At the r2SCAN+rVV10 with HSE06 band edges level, a substitutional Nb impurity at the Sn site (Nb_Sn) in chalcopyrite MgSnSb₂ shows a zero-phonon line (ZPL) for hole capture at q = -1 of 0.70 eV, a relaxation energy E_rel (hole capture, initial charge -1) of 0.07 eV, a luminescence band maximum for radiative capture of a hole by the defect with charge -1 of 0.63 eV and a PL FWHM (300 K, hole capture, initial charge -1) of 0.14 eV. At the r2SCAN with HSE06 band edges level, a substitutional Co impurity at the Zn site (Co_Zn) in CuZn₂AlSe₄ [#121] shows a zero-phonon line (ZPL) for hole capture at q = -1 of 1.95 eV, a relaxation energy E_rel (hole capture, initial charge -1) of 0.18 eV, a ⟨ħω⟩ (h⁺ capture, initial q = -1) of 27 meV, a HR factor S, lower limit (h⁺ capture, charge state -1) of 6.7, a classical energy barrier for hole capture by multiphonon emission at charge -1 of 4.30 eV and a luminescence band maximum for radiative capture of a hole by the defect with charge -1 of 1.77 eV. At the DD-RSH-CAM level, Pd in an interstitial position (Pdᵢ) in beta-Si₃N₄ shows an E_ZPL (electron capture, initial charge +1) of 4.06 eV, an average phonon energy ⟨ħω⟩ for electron trapping at a defect of charge +1 of 80 meV and a luminescence band width at 300 K for capture of an electron by the defect with charge +1 of 0.63 eV. At the r2SCAN+rVV10 with HSE06 band edges level, H in an interstitial position (Hᵢ) in SiSeS [#12] shows an E_ZPL (electron capture, initial charge 0) of 1.83 eV and a structural relaxation energy after a defect of charge 0 captures an electron of 1.87 eV. According to r2SCAN with HSE06 band edges, a substitutional Mg impurity at the Na site (Mg_Na) in CsNaTiO₃ [#63] (remark: further charges may be stable) has a zero-phonon line (ZPL) for hole capture at q = 0 of 4.18 eV, a relaxation energy E_rel (hole capture, initial charge 0) of 0.97 eV, a ⟨ħω⟩ (h⁺ capture, initial q = 0) of 70 meV, a HR factor S, lower limit (h⁺ capture, charge state 0) of 13.9, a classical energy barrier for hole capture by multiphonon emission at charge 0 of 2.65 eV and a luminescence band maximum for radiative capture of a hole by the defect with charge 0 of 3.21 eV. At the r2SCAN+rVV10 with HSE06 band edges level, a substitutional Mn impurity at the Ga site (Mn_Ga) in ordered AgIn₀.₅Ga₀.₅Se₂ [#82] (remark: further charges may be stable) shows an E_ZPL (electron capture, initial charge 0) of 0.62 eV, a structural relaxation energy after a defect of charge 0 captures an electron of 0.12 eV, an emission maximum assuming radiative electron capture by a center of charge 0 of 0.50 eV and a luminescence band width at 300 K for capture of an electron by the defect with charge 0 of 0.18 eV. According to r2SCAN+rVV10 with HSE06 band edges, N on O's site in C6H5K2NaO7 [P-1] (site 2i at 0.41 0.09 0.2) has a zero-phonon line (ZPL) for hole capture at q = -1 of 3.62 eV, a relaxation energy E_rel (hole capture, initial charge -1) of 0.85 eV, a ⟨ħω⟩ (h⁺ capture, initial q = -1) of 97 meV, a HR factor S, lower limit (h⁺ capture, charge state -1) of 8.8, a classical energy barrier for hole capture by multiphonon emission at charge -1 of 2.26 eV and a luminescence band maximum for radiative capture of a hole by the defect with charge -1 of 2.77 eV. At the r2SCAN+rVV10 with HSE06 band edges level, a substitutional Cl impurity at the Se site (Cl_Se) in gamma-GaSe [#160] (Wyckoff position 3a (0, 0, 0.48)) shows a zero-phonon line (ZPL) for hole capture at q = -1 of 0.98 eV, a relaxation energy E_rel (hole capture, initial charge -1) of 0.63 eV, a ⟨ħω⟩ (h⁺ capture, initial q = -1) of 10 meV, a HR factor S, lower limit (h⁺ capture, charge state -1) of 66.3 and a classical energy barrier for hole capture by multiphonon emission at charge -1 of 0.05 eV. According to r2SCAN with HSE06 band edges, H in an interstitial position (Hᵢ) in ordered Ge₀.₃₁₂₅Si₀.₆₈₇₅ [#8] has an E_ZPL (electron capture, initial charge 0) of 0.67 eV, a structural relaxation energy after a defect of charge 0 captures an electron of 0.16 eV, an average phonon energy ⟨ħω⟩ for electron trapping at a defect of charge 0 of 69 meV, a classical energy barrier to non-radiative electron capture by the defect in charge state 0 of 0.42 eV, an emission maximum assuming radiative electron capture by a center of charge 0 of 0.51 eV and a luminescence band width at 300 K for capture of an electron by the defect with charge 0 of 0.26 eV. At the r2SCAN with HSE06 band edges level, a substitutional Ru impurity at the C site (Ru_C) in Si₂(CN₂)N₂ [#41] shows an E_ZPL (electron capture, initial charge 0) of 3.18 eV and a luminescence band width at 300 K for capture of an electron by the defect with charge 0 of 0.84 eV. According to r2SCAN+rVV10 with HSE06 band edges, Cl vacancy in antifluorite K2PtCl6 [Fm-3m] has an E_ZPL (electron capture, initial charge +1) of 1.91 eV, a structural relaxation energy after a defect of charge +1 captures an electron of 0.74 eV, an average phonon energy ⟨ħω⟩ for electron trapping at a defect of charge +1 of 34 meV, a Huang–Rhys factor (lower bound) for electron capture in the +1 charge state of 22.0, a classical energy barrier to non-radiative electron capture by the defect in charge state +1 of 0.46 eV and an emission maximum assuming radiative electron capture by a center of charge +1 of 1.17 eV. According to r2SCAN with HSE06 band edges, Mg on Ga's site in CuMg2GaS4 [I-42m] (remark: further charges may be stable) has an E_ZPL (electron capture, initial charge 0) of 2.27 eV, a structural relaxation energy after a defect of charge 0 captures an electron of 0.16 eV, an emission maximum assuming radiative electron capture by a center of charge 0 of 2.12 eV and a luminescence band width at 300 K for capture of an electron by the defect with charge 0 of 0.21 eV. According to r2SCAN with HSE06 band edges, a substitutional N impurity at the O site (N_O) in Bi₂O₃ [#14] (4e (0.22, 0.05, 0.34)) (remark: further charges may be stable) has an E_ZPL (electron capture, initial charge 0) of 2.64 eV, a structural relaxation energy after a defect of charge 0 captures an electron of 0.62 eV, an average phonon energy ⟨ħω⟩ for electron trapping at a defect of charge 0 of 43 meV, a Huang–Rhys factor (lower bound) for electron capture in the 0 charge state of 14.3 and an emission maximum assuming radiative electron capture by a center of charge 0 of 2.02 eV. According to r2SCAN with HSE06 band edges, C on N's site in Si2ON2 [Cmc21] has an E_ZPL (electron capture, initial charge 0) of 3.82 eV, a structural relaxation energy after a defect of charge 0 captures an electron of 0.96 eV, an average phonon energy ⟨ħω⟩ for electron trapping at a defect of charge 0 of 99 meV, a Huang–Rhys factor (lower bound) for electron capture in the 0 charge state of 9.7, a classical energy barrier to non-radiative electron capture by the defect in charge state 0 of 2.14 eV and an emission maximum assuming radiative electron capture by a center of charge 0 of 2.86 eV. According to r2SCAN with HSE06 band edges, a substitutional Sn impurity at the Bi site (Sn_Bi) in monoclinic Bi₂Te₂O₅(TeO₃)₂ (4e (0.14, 0.12, 0.08)) has an E_ZPL (electron capture, initial charge 0) of 2.17 eV, a structural relaxation energy after a defect of charge 0 captures an electron of 1.25 eV, an average phonon energy ⟨ħω⟩ for electron trapping at a defect of charge 0 of 46 meV, a classical energy barrier to non-radiative electron capture by the defect in charge state 0 of 0.17 eV, an emission maximum assuming radiative electron capture by a center of charge 0 of 0.92 eV and a luminescence band width at 300 K for capture of an electron by the defect with charge 0 of 0.67 eV. According to r2SCAN with HSE06 band edges, interstitial Pt in Li2PtH6 [Fm-3m] (remark: further charges may be stable) has an E_ZPL (electron capture, initial charge +2) of 2.03 eV, a structural relaxation energy after a defect of charge +2 captures an electron of 0.67 eV, an average phonon energy ⟨ħω⟩ for electron trapping at a defect of charge +2 of 97 meV, a classical energy barrier to non-radiative electron capture by the defect in charge state +2 of 0.70 eV, an emission maximum assuming radiative electron capture by a center of charge +2 of 1.37 eV and a luminescence band width at 300 K for capture of an electron by the defect with charge +2 of 0.61 eV. According to r2SCAN+rVV10 with HSE06 band edges, a Sb-on-Si antisite defect (Sb_Si) in chalcopyrite CdSiSb₂ (remark: further charges may be stable) has a zero-phonon line (ZPL) for hole capture at q = -1 of 0.72 eV and a relaxation energy E_rel (hole capture, initial charge -1) of 0.69 eV. According to r2SCAN+rVV10 with HSE06 band edges, a S vacancy (V_S) in MgCd₂Se₂S [#36] (remark: further charges may be stable) has a zero-phonon line (ZPL) for hole capture at q = +1 of 1.47 eV, a relaxation energy E_rel (hole capture, initial charge +1) of 1.13 eV, a ⟨ħω⟩ (h⁺ capture, initial q = +1) of 13 meV, a HR factor S, lower limit (h⁺ capture, charge state +1) of 89.6 and a classical energy barrier for hole capture by multiphonon emission at charge +1 of 0.03 eV. At the r2SCAN with HSE06 band edges level, a substitutional As impurity at the O site (As_O) in B-Ta₂O₅ (8f site, fractional coordinates 0.11, 0.45, 0.97) (remark: further charges may be stable) shows a zero-phonon line (ZPL) for hole capture at q = -1 of 3.50 eV, a relaxation energy E_rel (hole capture, initial charge -1) of 0.77 eV, a ⟨ħω⟩ (h⁺ capture, initial q = -1) of 58 meV, a HR factor S, lower limit (h⁺ capture, charge state -1) of 13.3, a classical energy barrier for hole capture by multiphonon emission at charge -1 of 2.40 eV and a luminescence band maximum for radiative capture of a hole by the defect with charge -1 of 2.73 eV. At the r2SCAN with HSE06 band edges level, C in an interstitial position (Cᵢ) in wurtzite ZnO (remark: further charges may be stable) shows a zero-phonon line (ZPL) for hole capture at q = +1 of 1.45 eV and a relaxation energy E_rel (hole capture, initial charge +1) of 0.81 eV. According to HSE06, P in an interstitial position (Pᵢ) in rutile TiO₂ [#136] has a zero-phonon line (ZPL) for hole capture at q = +4 of 3.08 eV, a relaxation energy E_rel (hole capture, initial charge +4) of 0.98 eV, a ⟨ħω⟩ (h⁺ capture, initial q = +4) of 86 meV, a HR factor S, lower limit (h⁺ capture, charge state +4) of 11.4, a classical energy barrier for hole capture by multiphonon emission at charge +4 of 1.13 eV and a luminescence band maximum for radiative capture of a hole by the defect with charge +4 of 2.10 eV. At the r2SCAN with HSE06 band edges level, Al on Hf's site in Hf3GeO8 [I-42m] (site 4d at 0 0.5 0.25) shows an E_ZPL (electron capture, initial charge 0) of 5.48 eV, a structural relaxation energy after a defect of charge 0 captures an electron of 1.26 eV, an average phonon energy ⟨ħω⟩ for electron trapping at a defect of charge 0 of 49 meV, a Huang–Rhys factor (lower bound) for electron capture in the 0 charge state of 25.5, a classical energy barrier to non-radiative electron capture by the defect in charge state 0 of 3.56 eV and an emission maximum assuming radiative electron capture by a center of charge 0 of 4.23 eV. According to r2SCAN with HSE06 band edges, a N vacancy (V_N) in Ca(SCN)₂ [#15] has an E_ZPL (electron capture, initial charge +1) of 2.54 eV, an average phonon energy ⟨ħω⟩ for electron trapping at a defect of charge +1 of 81 meV and a luminescence band width at 300 K for capture of an electron by the defect with charge +1 of 0.67 eV. According to r2SCAN+rVV10 with HSE06 band edges, a Se-on-In antisite defect (Se_In) in SrIn₂Se₄ [#70] (32h position, fractional coordinates 0.09, 0.0, 0.95) (remark: further charges may be stable) has an E_ZPL (electron capture, initial charge 0) of 1.40 eV, a structural relaxation energy after a defect of charge 0 captures an electron of 0.85 eV, an average phonon energy ⟨ħω⟩ for electron trapping at a defect of charge 0 of 15 meV, a Huang–Rhys factor (lower bound) for electron capture in the 0 charge state of 55.3, a classical energy barrier to non-radiative electron capture by the defect in charge state 0 of 0.09 eV and an emission maximum assuming radiative electron capture by a center of charge 0 of 0.55 eV.